Computed values

* strontium cerium zinc nitride SrCe2ZnN4 (Cmcm): r2SCAN main component V_zz of the EFG tensor at Sr -2.48 ×10²¹ V/m², (V_xx − V_yy)/V_zz at the Sr site 0.47, absolute value of eQV_zz/h at the strontium nucleus 18.3 MHz, Sr NQR frequency ν_NQR (highest line) 2.99 MHz, main component V_zz of the EFG tensor at Ce 10.4 ×10²¹ V/m², (V_xx − V_yy)/V_zz at the Ce site 0.04
* Cu3VTe2Se2 (Cmm2): r2SCAN NLO coefficient d_powder 16.3 pm/V, d_max for E(2ω) ∥ E(ω) 26.2 pm/V, Miller's ratio 0.032 pm/V
* lithium gallium aluminum germanide Li4Ga3AlGe4 (P-4m2): r2SCAN elastic shear modulus 52.9 GPa, modulus of elasticity 122 GPa
* Cs3CePu2Te6 (C2/m): r2SCAN+rVV10 formation energy relative to the convex hull 0.0 meV atom⁻¹, crystal binding energy relative to isolated atoms 3.97 eV/atom, density ρ 6.01 g/cm³, spin-orbit-corrected formation energy per atom -1.520 eV/atom
* BaZnAsF (P4/nmm), at 300 K: r2SCAN frequency at 50% cumulative lattice thermal conductivity for 100 nm grains 62 cm^-1, frequency at 90% cumulative lattice thermal conductivity for 100 nm grains 164 cm^-1
* copper scandium oxide Cu2ScO4 (C2/c), at 300 K: r2SCAN lattice contribution to the thermal conductivity 13 W/m·K, lattice thermal conductivity κ_pure of isotopically pure material 13 W/m·K, lattice thermal conductivity at a crystallite size of 100 nm 8.5 W/m·K, thermal diffusivity due to phonons 4.0 mm²/s, C_V/V 3.20 MJ/(m³ K), anharmonic linewidth/frequency (heat-capacity-weighted, %) 1.1
* intermetallic AgGa8Al6 (P-3): r2SCAN E_form 0.12 eV/atom
* RbCuS (Pnma): r2SCAN+rVV10 hole effective mass along [010] 0.35 mₑ
* Mn2O(PO4) (Pnnm): r2SCAN+U net magnetic moment μ 0.00 μ_B/atom
* barium molybdate (Pnma): HSE06 electronic dielectric constant 3.16, real part of the refractive index 1.78, optical birefringence 0.013, sub-bandgap reflectance 0.078, high-frequency polarizability α_∞ 10.2 Å³ per formula unit
* intermetallic LaPd4Al2 (I4/mmm): BEEF-vdW calculated bandgap energy 0.00 eV
* BiSbTe3 (R3m), V_{Sb}: r2SCAN+rVV10 with HSE06 band edges (remark: further charges may be stable) transition level ε(1+/3−) measured from the VBM 0.03 eV, transition level ε(1+/3−) measured down from the CBM 0.61 eV